monoclinic bismuth manganese trioxide (space group C2/c) by rVV10 -> spin moment of Mn 3.44 μB; vs lab value: BiMnO3 (monoclinic perovskite, C2): ordered moment = 3.2 μB (for Mn, 20 K, neutron powder diffraction)
tetragonal V₂TiSb (space group P4₂/mmc) by r2SCAN meta-GGA -> log moment slope with log volume 4.52, hydrostatic bulk modulus 112 GPa